Crystal  Symmetry  Functional  Result
C4H20Al4Cl2P2O6  #2  SevenNet-l3i5+D3(BJ) (machine-learned potential)  unit cell volume 405.5 Å³; number of formula units Z 1
Mg3Au2In  #123  OFR2  unit cell volume (6 atoms) 112.9 Å³; volume per atom 18.81 Å³
WRu2Ag  #63  DFT-PBEsol  unit cell volume (16 atoms) 232.3 Å³; volume per atom 14.52 Å³
LaMgO(BO3)  #14  DFT (r2SCAN)  unit cell volume 355.9 Å³; number of atoms in the cell 28
La2AgPtGa4Al8  #139  PET-OMat-S (machine-learned potential)  unit cell volume (Z = 2) 627.8 Å³; volume per atom 19.62 Å³
HgAl4Sb4S  #160  DFT-PBEsol  unit cell volume (hexagonal axes, 30 atoms) 852.3 Å³
ZrCuSiAs  P4/nmm  DFT-PBEsol  unit cell volume 126.0 Å³; number of atoms in the cell 8; volume per atom 15.75 Å³
GeGa2Te4  #119  DFT-PBEsol  unit cell volume (14 atoms) 370.5 Å³